Computed values

Q: What does r2SCAN+U give for PbNi2F9 [C2]?
A: The effective mass of electrons is 4.20 m_0.

Q: What does HSE06 give for Mn2Fe3AlS8 [R-3m]?
A: The E_form is -0.88 eV per atom.

Q: What does r2SCAN give for tetragonal yttrium oxide fluoride?
A: The me* (∥ ab) is 0.54 m_0 and the effective mass of electrons along the crystallographic c axis is 0.66 m_0.

Q: What does r2SCAN give for Ru2InP [Pmmn]?
A: The Ru–P nearest-neighbor distance is 2.28 Å and the Ru–In nearest-neighbor distance is 2.85 Å.

Q: What does r2SCAN give for the (11-20) surface of Zn2ScSbO6 [R3] (ending in O over O and O and, on the other side, ending in 2 O over O)?
A: The mean surface excess energy per unit area is 1.50 J/m², the E − E_VBM of occupied surface states is 0.48 eV, the offset of the empty surface band minimum below the bulk CBM is 0.41 eV and the mean tensile surface stress averaged over in-plane directions is 1.7 N/m.

Task: estimate the r2SCAN result for AgAl3As2Te2 [P-4m2].
Answer: modulus of elasticity in shear 26 GPa and E 67 GPa

Task: estimate the r2SCAN result for SrNi2Al9 [P6/mmm].
Answer: rms vibrational amplitude of strontium along a single axis at T = 0 K 0.050 Å, rms vibrational amplitude of nickel along a single axis at T = 0 K 0.040 Å and rms vibrational amplitude of aluminum along a single axis at T = 0 K 0.055 Å

Q: What does PBEsol give for LaAg2GeSb [P4/nmm]?
A: The E_form is -0.49 eV per atom.

Task: estimate the HSE06 + spin-orbit coupling result for p-type conduction in As2Te2Se [R-3m].
Answer: S at carrier concentration 1e+18 cm⁻³ and T = 600 K 621 μV/K, S at carrier concentration 1e+19 cm⁻³ and T = 600 K 440 μV/K, S at carrier concentration 1e+20 cm⁻³ and T = 600 K 251 μV/K and S at carrier concentration 1e+21 cm⁻³ and T = 600 K 100 μV/K

Q: What does r2SCAN give for Na2NiRh2S6 [C2/m]?
A: The Na-site Vzz is -0.40 ×10²¹ V/m², the quadrupole asymmetry parameter for sodium is 0.14, the Na quadrupolar coupling constant CQ (absolute value) is 1.01 MHz, the highest zero-field quadrupole resonance frequency of the Na nuclei is 0.509 MHz, the Ni-site Vzz is 1.95 ×10²¹ V/m² and the quadrupole asymmetry parameter for nickel is 0.94.

Q: What does r2SCAN+rVV10 give for Zr3Te2S4 [P3m1]?
A: The L* (CIELAB colour) is 61, the a* is 5, the CIE b* is -2 and the C*ab is 5.

Task: estimate the r2SCAN result for Mn2Al [I4/mmm].
Answer: highest magnetic moment on any atom 3.12 μ_B, spontaneous magnetization 0.00 T, abs((N_↑ − N_↓)/(N_↑ + N_↓)) at EF 0.00 % and energy change from FM to the most stable non-FM ordering -41 meV per magnetic atom